r²SCAN predicts that monoclinic YSb₃O₉ [P2₁/m] (at 300 K) has a κ_L of 13 W/(m K), a monoisotopic lattice thermal conductivity of 13 W/(m K), a lattice thermal conductivity at a grain size of 100 nm of 7.4 W/(m K), a lattice heat diffusivity of 5.2 mm²/s, a volumetric heat capacity at constant volume of 2.49 MJ/(m³ K) and a heat-capacity-weighted anharmonic linewidth (% of frequency) of 1.1.
r²SCAN+rVV10 predicts that amorphous Te₀.₅₆Ge₀.₂₄In₀.₂ (remark: a learned potential made the glass) has a mass density of 5.72 g/cm^3.
GGA-PBEsol gives the (110) surface of BaAu2InSn [P4/nmm] (7.3 Å film) an E_vac − E_F of 3.6 eV.
HSE predicts that the Zn-Se pair (Zn(In)–Se(P)) in zinc-blende InP [F-43m] has a binding energy (isolated defects minus complex) for Fermi level at the valence band maximum of 0.47 eV, a binding energy (isolated defects minus complex) for Fermi level in the middle of the gap of 0.47 eV, a binding energy (isolated defects minus complex) for Fermi level at the conduction band minimum of 0.47 eV and a binding energy (isolated defects minus complex) for neutral pair from neutral constituents of 1.82 eV.
HSE predicts that tetragonal rubidium sodium cadmium telluride (RbNaCdTe₂) [I-4m2] has an atomic volume of 35 Å^3/atom.
HSE gives monoclinic K₂MoO₃S(100) [C2/m] (terminated by K over O, from the bulk band edges) a CBM depth below vacuum of 0.6 eV.
r²SCAN+U+rVV10 predicts that monoclinic rubidium zinc vanadium chloride (RbZnVCl₆) [C2] has an energy above hull (E_hull) of 34 meV atom⁻¹ and a ρ of 2.78 g/cm^3.
r²SCAN+SOC gives monoclinic silver iridium sulfide (AgIrS₂) [P2₁/m] (remark: The undoped crystal's own electrons and holes change the coefficient by 10 μV/K or more up to 10¹⁸ per cm³ at 900 K, and the second set's often at heavier doping and lower temperature too. Those values hang on the gap, and on giving electrons and holes the same relaxation time. r2SCAN usually makes a gap too narrow. HSE06 gives these bands a gap of 1.82 eV) an intrinsic carrier concentration n_i at T = 600 K of 6.7e+15 per cm³ and an intrinsic carrier concentration n_i at T = 900 K of 4.2e+17 per cm³.
r²SCAN gives monoclinic Li₂ZrO₃ [C2/c] a self-trapping energy E_ST for electrons of 0.36 eV, a depth of the electron polaron state below the conduction band minimum of 1.69 eV and a depth of the small electron polaron state localised on zirconium of 1.69 eV.
r²SCAN gives Y2MgPtO6 [P21/c] a DOS effective mass m_d* of the conduction band of 4.8 mₑ, a N_c at 300 K of 2.6e+20 per cm³, a gap to the next-higher conduction band of 0.00 eV, a hole mass of 2.2 mₑ, an effective hole mass for density of states calculations of 4.0 mₑ and a valence band effective density of states N_v at 300 K of 2e+20 per cm³.
GGA-PBEsol gives rhombohedral Ba-Au-Zn-In compound BaAuZnIn [R3m] a bulk modulus of 48 GPa.
r²SCAN gives rhombohedral Hf-Nb-Al compound Hf₃NbAl₈ [R3m] a volume-specific absorption cross-section σ_abs/V of a small sphere in H₂O (400–700 nm) of 11 μm²/μm³ and a volume-specific absorption cross-section σ_abs/V of a small sphere in H₂O (700–1350 nm) of 4.2 μm²/μm³.
r²SCAN predicts that monoclinic SrMo₂O₄(AsO₄)₂ [P2₁/c] (at 300 K) has a median velocity of phonons carrying heat along the best-conducting direction of 1.6 km/s and a median lifetime of heat-carrying phonons along the direction of highest thermal conductivity of 2.2 ps.
GGA-PBEsol gives tetragonal Ag-Ni compound AgNi₇ [P4/mmm] (on the lattice of AgCu7) a N(E) within ~0.2 eV of E_F of 1.632 states/eV per atom, a spin polarization ratio near the Fermi energy of -76.48 % and a maximum local spin moment of 0.674 μB.
r²SCAN shifted to the HSE06 gap gives tetragonal cesium barium neptunium fluoride (Cs₂BaNpF₈) [I-4m2] a direct-transition absorption onset at α = 1 × 10⁴ cm⁻¹ of 6.65 eV, a calculated offset of the absorption onset above the band gap of 2.50 eV, a direct-transition absorption onset at α = 10 × 10⁴ cm⁻¹ of 7.04 eV, a linear absorption coefficient (direct transitions, 589 nm) of 0.00 per μm and a theoretical maximum power conversion efficiency of a 0.5 μm thick solar cell from direct absorption of 0.0 %.
r²SCAN+D3(BJ) gives monoclinic platinum palladium telluride (Pt₅PdTe₁₂) [C2/m] a N(E) within ~0.4 eV of E_F of 0.340 states/eV per atom.
r²SCAN+U gives triclinic actinium manganese tin oxide (AcMn₂SnO₆) [P1] an electron m* at 9° relative to the c axis of 4.8 mₑ, an effective mass of electrons at an angle of 9° to the crystallographic a axis of 5.0 mₑ and an effective electron mass at 4° to the b* axis of 21 mₑ.
r²SCAN gives Rb2Si2Se5 [C2/c] (-3.6% biaxial strain in the (001) plane, other dimensions held) a strain energy E_s of 8.056 meV atom⁻¹ and a mean biaxial stress (tension positive) of -1.248 GPa.
r²SCAN+U predicts that rhombohedral iron ruthenium oxide (Fe₃RuO₆) [R3] has a bulk modulus of 220 GPa.
r²SCAN+SOC predicts that holes in Ag2TeF6 [P42/mnm] has a Seebeck coefficient S at T = 300 K and doping concentration 1e+18 cm⁻³ of 690 uV/K, a Seebeck coefficient S at T = 300 K and doping concentration 1e+19 cm⁻³ of 492 uV/K, a Seebeck coefficient S at T = 300 K and doping concentration 1e+20 cm⁻³ of 293 uV/K and a Seebeck coefficient S at T = 300 K and doping concentration 1e+21 cm⁻³ of 97 uV/K.
r²SCAN predicts that orthorhombic LiMoO₂(AsO₄) [Pna2₁] has a magnetic moment per atom of 0.0 Bohr magnetons per atom.
r²SCAN+rVV10 predicts that a film of Pt(001) on MgO(001) (rock salt type) has a separation between the metal and substrate slabs of 2.43 angstrom.
PET-OMat-S (machine-learned potential) gives monoclinic AgSbSe₃(100) [C2/m] (13.6 Å film) an E_surf of 0.2 J/m^2.
GGA-PBEsol predicts that a neutral Co-on-Ru antisite (Co(Ru)) in cubic manganese ruthenium cobalt silicide (MnRuCoSi) [F-43m] (32-atom cell, from the pure elements) has a formation energy of -0.2 eV.